Calculated properties

r2SCAN with HSE06 band edges predicts that C at the O position in BaZnTe2O7 (space group Ama2) (site 4b at 0.25 0.48 0.97, in the growth that favours it most) (remark: further charges may be stable) has an energy of formation for net charge 0 with the electron chemical potential at the VBM of 6.01 eV.
r2SCAN with HSE06 band edges gives interstitial Li in monoclinic tungsten trioxide (space group P21/c) (in the growth that favours it most) an energy of formation for net charge +1 with the electron chemical potential at the VBM of -2.66 eV and an energy of formation for net charge 0 with the electron chemical potential at the VBM of 0.23 eV.
r2SCAN with HSE06 band edges gives a native vanadium interstitial in BaV8O21 (space group P-1) (in the growth that favours it most) (remark: further charges may be stable) an energy of formation for net charge +5 with the electron chemical potential at the VBM of -8.21 eV and an energy of formation for net charge +4 with the electron chemical potential at the VBM of -6.33 eV.
r2SCAN with HSE06 band edges predicts that C on O's site in BaCu2O2 (space group I41/amd) (in the growth that favours it most) has an energy of formation for net charge -2 with the electron chemical potential at the VBM of 12.22 eV.
r2SCAN with HSE06 band edges predicts that a native O interstitial in lime (calcium oxide) (in the growth that favours it most) has an energy of formation for net charge +1 with the electron chemical potential at the VBM of 2.03 eV, an energy of formation for net charge 0 with the electron chemical potential at the VBM of 2.53 eV, an energy of formation for net charge -1 with the electron chemical potential at the VBM of 6.32 eV and an energy of formation for net charge -2 with the electron chemical potential at the VBM of 9.44 eV.
r2SCAN with HSE06 band edges predicts that Tl on Pb's site in PbZrO3 (space group Pbam) (site 4h at 0.19 0.12 0.5, in the growth that favours it most) has an energy of formation for net charge +1 with the electron chemical potential at the VBM of -0.31 eV and an energy of formation for net charge -1 with the electron chemical potential at the VBM of 1.68 eV.
r2SCAN with HSE06 band edges predicts that F on S's site in Cu10Te4S13 (space group Cm) (site 4b at 0.37 0.37 0.52, in the growth that favours it most) (remark: further charges may be stable) has an energy of formation for net charge +1 with the electron chemical potential at the VBM of 0.50 eV and an energy of formation for net charge -1 with the electron chemical potential at the VBM of 1.81 eV.
r2SCAN with HSE06 band edges predicts that a Se-on-Ga antisite defect in β-gallium(III) selenide (site 4a at 0.03 0.25 0.5, in the growth that favours it most) has an energy of formation for net charge +3 with the electron chemical potential at the VBM of 0.65 eV, an energy of formation for net charge +1 with the electron chemical potential at the VBM of 0.92 eV, an energy of formation for net charge 0 with the electron chemical potential at the VBM of 1.27 eV, an energy of formation for net charge -1 with the electron chemical potential at the VBM of 2.08 eV and an energy of formation for net charge -2 with the electron chemical potential at the VBM of 3.93 eV.